Within DFT-PBE, RbBaInTe3 (Cmcm, No. 63) is found to have a net moment of 0.0 μB/atom. Within DFT (r2SCAN), BaHg3Pb3 (R3m) is found to have a net moment of 0.0 μB/atom. Rb2LiVO4 (Fddd, No. 70) was studied in DFT (r2SCAN), where its net moment equals 0.0 μB/atom. Within DFT (r2SCAN), PtCu2Au7AlO2 (P3m1, No. 156) is found to have a net moment of 0.0 μB/atom. Within r2SCAN+rVV10, Ca5SiSb2 (Pnma, No. 62) is found to have a net moment of 0.0 μB/atom. CsH (cesium hydride) (Fd-3m, No. 227) was studied in DFT (r2SCAN), where its net moment equals 0.0 μB/atom. Within r2SCAN+rVV10, U2V2O11 (uranyl divanadate) (C2/m, No. 12) is found to have a net moment of 0.0 μB/atom. Cs2AuCl4 (P-1, No. 2) was studied in rev-vdW-DF2, where its net moment equals 0.0 μB/atom.